DFT results

[r2SCAN meta-GGA] hexagonal La3PdGa3Ge2 (P-62m, #189): absorption of a small sphere in water (400 to 700 nm) = 13 μm²/μm³, absorption of a small sphere in water (700 to 1350 nm) = 3.9 μm²/μm³
[r2SCAN meta-GGA] hexagonal Ta2SiC (P63/mmc, #194): density = 12.17 g/cm³, energy above competing phases = 68 meV/atom, cohesive energy = 7.62 eV/atom, states at Fermi level = 0.28 per eV per atom
[r2SCAN meta-GGA] tetragonal MgSc4Se5 (I4/m, #87): colour CIELAB (L*) = 56, colour CIELAB (a*) = 35, colour CIELAB (b*) = 38, colour CIELAB (C*) = 52
[r2SCAN meta-GGA] tetragonal YbCu2Ge2 (I4/mmm, #139): mean interband ε2 from 800 to 2500 nm = 36
[HSE06 hybrid DFT] tetragonal copper selenophosphate (I-42m, #121), (101) surface plane, terminated by half a layer of Cu, with Se and Cu beneath, from the bulk band edges: surface ionization energy = 5.05 eV
[r²SCAN+rVV10] MgZn3As4 (P21): net moment = 0.00 μB/atom
[r²SCAN+rVV10] monoclinic Au2InTe3 (Cc, #9) (remark: without LO-TO splitting): top optical phonon = 171 cm-1
[r2SCAN meta-GGA] monoclinic hafnium oxide, V_Hf-mediated Sn_Hf diffusion, -4 charge state: migration barrier (along [0 0 1]) = 2.77 eV, top of the highest hop in which the guest moves = 2.77 eV, upper bound on the migration barrier (within the (1 0 0) plane) = 3.00 eV, upper bound on the migration barrier (in all three dimensions) = 3.78 eV
[GGA-PBEsol] cubic aluminum nitride (Fm-3m, #225): hole mass (harmonic mean over directions) = 0.578 m_e
[r²SCAN+rVV10 with HSE06 band edges] AcCl3 (P63/m), O on Cl's site: emission width at 300 K (electron capture at charge 0) = 0.72 eV
[r2SCAN meta-GGA] La2Pd4GaAl3 (P-4m2): unscreened plasma energy of free electrons = 4.30 eV, least unscreened plasma energy over polarisations = 2.60 eV, lowest plasmon = 12.23 eV, plasmonic quality −ε1/ε2 at 633 nm = 0.76, sunlight absorbed by an opaque piece = 33 %, daylight through a 10 nm film = 37 %
[r2SCAN meta-GGA] Pt6InAl (P4/mmm): volume = 15.5 Å³/atom